Within DFT-r2SCAN, CuZn2(AsO4)2 (P-1) is found to have a largest site-resolved magnetic moment of 0.69 Bohr magnetons, a net magnetization of 0.00 T and a FM stabilisation energy against the most favourable competing order of -1 meV per magnetic atom. NiTcO2(OH)2 (Fdd2) was studied in DFT-r2SCAN, where its largest site-resolved magnetic moment equals 1.62 Bohr magnetons, its net magnetization equals 0.00 T and its FM stabilisation energy against the most favourable competing order equals -158 meV per magnetic atom. Within r²SCAN+rVV10, (ClO2)OsF6 (Pmmn) is found to have a largest site-resolved magnetic moment of 1.32 Bohr magnetons, a net magnetization of 0.00 T and a FM stabilisation energy against the most favourable competing order of -2 meV per magnetic atom. CsMn2F6 (I-4m2) was studied in r²SCAN+U, where its largest site-resolved magnetic moment equals 4.09 Bohr magnetons, its net magnetization equals 0.00 T and its FM stabilisation energy against the most favourable competing order equals -5 meV per magnetic atom. NbN2 (P-6m2) was studied in DFT-r2SCAN, where its largest site-resolved magnetic moment equals 0.35 Bohr magnetons, its net magnetization equals 0.00 T, its magnitude of the spin polarisation of the Fermi-level density of states equals 0.0 % and its FM stabilisation energy against the most favourable competing order equals -53 meV per magnetic atom. Er3Th (Pm-3m) was studied in DFT-r2SCAN (remark: 4f moments left out; the magnetic order is undecided), where its largest site-resolved magnetic moment equals 0.10 Bohr magnetons, its net magnetization equals 0.05 T, its magnitude of the spin polarisation of the Fermi-level density of states equals 15 % and its FM stabilisation energy against the most favourable competing order equals 3.6 meV per magnetic atom. Within r²SCAN+U, NaMn23O48 (Cmmm) (remark: the magnetic order is undecided) is found to have a largest site-resolved magnetic moment of 2.54 Bohr magnetons, a net magnetization of 0.01 T, a magnitude of the spin polarisation of the Fermi-level density of states of 48 % and a FM stabilisation energy against the most favourable competing order of -25 meV per magnetic atom. Within DFT-r2SCAN, MnNiAs (F-43m) is found to have a largest site-resolved magnetic moment of 3.74 Bohr magnetons, a net magnetization of 1.06 T, a magnitude of the spin polarisation of the Fermi-level density of states of 81 % and a FM stabilisation energy against the most favourable competing order of 189 meV per magnetic atom. CrTcF8 (C2/c) was studied in DFT-r2SCAN, where its largest site-resolved magnetic moment equals 1.69 Bohr magnetons, its net magnetization equals 0.00 T and its FM stabilisation energy against the most favourable competing order equals -9 meV per magnetic atom. Within r²SCAN+rVV10, MnNi2P2 (I4/mmm) is found to have a largest site-resolved magnetic moment of 4.19 Bohr magnetons, a net magnetization of 0.00 T, a magnitude of the spin polarisation of the Fermi-level density of states of 0.0 % and a FM stabilisation energy against the most favourable competing order of -7.5 meV per magnetic atom. USnTe (P4/nmm) was studied in r²SCAN+rVV10, where its largest site-resolved magnetic moment equals 2.47 Bohr magnetons, its net magnetization equals 0.00 T, its magnitude of the spin polarisation of the Fermi-level density of states equals 0.0 % and its FM stabilisation energy against the most favourable competing order equals -12 meV per magnetic atom. Within r²SCAN+U, KNiCoF6 (P4/nmm) is found to have a largest site-resolved magnetic moment of 3.07 Bohr magnetons, a net magnetization of 0.00 T and a FM stabilisation energy against the most favourable competing order of -133 meV per magnetic atom.